| Compound | Symmetry | Case | Theory | Volume [Å^3/atom] |
|---|---|---|---|---|
| Np₂Co₂In | P4/mbm, no. 127 | - | r²SCAN | 19.4 |
| Zr2V3Ni | P63/mmc | - | r²SCAN | 15.9 |
| Sc₃CoIn | P6₃/mmc, no. 194 | ε_[11̄00] = -2.4%, uniaxial | PBEsol | 20.1 |
| Sc₃Ti₅SbO₁₆ | C2/m, no. 12 | - | r²SCAN | 12.6 |